First-principles data

trigonal In₂GaAlP₄ in No. 156 by PBE => volume of the conventional unit cell (8 atoms) 188.5 Å³
tetragonal MgZnNi₄O₈ in No. 82 by rSCAN => unit cell volume 274.1 Å³, number of formula units Z 2, volume per atom 9.790 Å³
Bi2O2Te in I4/mmm by PBE => unit cell volume (10 atoms) 209.0 Å³
In4PAs2Sb in I-4 by LDA => unit cell volume (16 atoms) 446.3 Å³, volume per atom 27.89 Å³
cubic KLi₃I₄ in No. 221 by PBEsol => unit cell volume 250.4 Å³, number of formula units Z 1, volume per atom 31.31 Å³
orthorhombic MoCu in No. 51 by LDA => unit cell volume 52.19 Å³, number of atoms in the cell 4, volume per atom 13.05 Å³
tetragonal BaMg₂Au₂ in No. 139 by PBE => unit cell volume (Z = 2) 258.2 Å³
orthorhombic TaWMo₄RhIr in No. 25 by PBEsol => unit cell volume (8 atoms) 122.8 Å³, volume per atom 15.35 Å³
monoclinic FeTl₂F₈ in No. 14 by PBE+U => cell volume V (Z = 2) 336.2 Å³, volume per atom 15.28 Å³
rhombohedral K₇La₅H₂O₁₀ in No. 166 by r2SCAN => volume of the conventional unit cell (hexagonal axes) 1368 Å³, number of atoms in the cell 72
orthorhombic Ti₅Mo in No. 65 by PBEsol => volume of the unit cell 196.0 Å³, number of atoms in the cell 12, volume per atom 16.33 Å³
monoclinic Sr₂ZnSbP in No. 11 by r2SCAN+rVV10 => cell volume 296.8 Å³, number of formula units Z 2
trigonal Mg₂Pd₃Sb in No. 164 by PBEsol+SOC => cell volume V (6 atoms) 98.02 Å³
Mn2WMoO6 in P1 by r2SCAN+U => cell volume V (10 atoms) 116.0 Å³
orthorhombic C₄O₂N₁₀ in No. 19 by r2SCAN+rVV10 => unit cell volume 761.6 Å³, number of atoms in the cell 64
rhombohedral Ca₂Zn₃S₃Te₂ in No. 160 by MACE-MPA-0 (machine-learned potential) => volume of the unit cell (hexagonal axes) 860.1 Å³, number of formula units Z 3